Simulation summary

compound; space group; functional; result
Ag(C4H4N2)(NO2); C2/c; r2SCAN+rVV10; "G 6.2 GPa; Young's modulus (Y) 17.1 GPa; Poisson ratio (ν) 0.38; crystal density 2.72 g/cm³; bulk modulus B 20.7 GPa; universal anisotropy index A^U 4.7"
SrNaAs; P6̄2m, #189; DFT (r2SCAN); "G 29 GPa; Young's modulus (Y) 69 GPa"
MoNb₁₄Ta; P4/mmm, #123; DFT (r2SCAN); "G 21.3 GPa; Young's modulus (Y) 61.6 GPa; Poisson ratio (ν) 0.44; crystal density 9.17 g/cm³; bulk modulus B 181 GPa; universal anisotropy index A^U 5.6"
CsC₂N₇O₆; P1̄, #2; DFT (r2SCAN); "G 4.5 GPa; Young's modulus (Y) 11.6 GPa; Poisson ratio (ν) 0.29; crystal density 2.46 g/cm³; bulk modulus B 8.9 GPa; universal anisotropy index A^U 0.96"